We ran r2SCAN on Ba$_{2}$Ag$_{4}$InGa$_{3}$ in P$\bar{4}$m2 and found that its Poisson coefficient is 0.39, its mass density is 7.04 g cm⁻³ and its bulk modulus is 53.7 GPa.

We ran r2SCAN shifted to the HSE06 gap on CsSi$_{3}$O$_{6}$(OH) in P2$_{1}$2$_{1}$2$_{1}$ and found that its photon energy at which the direct absorption coefficient reaches 1 μm⁻¹ is 7.24 eV, its calculated onset energy in excess of the band gap E$_{g}$ is 0.60 eV, its photon energy at which the direct absorption coefficient reaches 10 μm⁻¹ is 8.79 eV, its direct-transition absorption coefficient α(589 nm) is 0.00 per μm and its ideal solar conversion efficiency of a 0.5 micron thick PV cell without phonon-assisted absorption is 0.0 %.

When PdSi3P2 in P1 is calculated with HSE06+SOC, the Seebeck coefficient at zero doping and 300 K with 1/τ(E) ∝ DOS(E) is -469 μV K⁻¹, the Seebeck coefficient at zero doping and 600 K with 1/τ(E) ∝ DOS(E) is -291 μV K⁻¹ and the Seebeck coefficient at zero doping and 900 K with 1/τ(E) ∝ DOS(E) is -215 μV K⁻¹.

When Be on Ga's site next to Sn on Ga's site in β-Ga2O3 in C2/m is calculated with HSE06, the (+/0) level relative to the valence band maximum is 0.82 eV and the donor ionization energy (+/0) is 3.37 eV.